Task: estimate the HSE06 hybrid DFT result for LiO2 (P21/c).
Answer: hole mass in the heaviest direction 10 m_e, hole density of states mass 3.4 m_e and effective density of valence states at 300 K 1.6e+20 per cm³

Q: What does HSE06 hybrid DFT give for Ca4IrO6 (R-3c)?
A: The hole mass in the heaviest direction is 3.4 m_e, the hole density of states mass is 3.1 m_e and the effective density of valence states at 300 K is 1.4e+20 per cm³.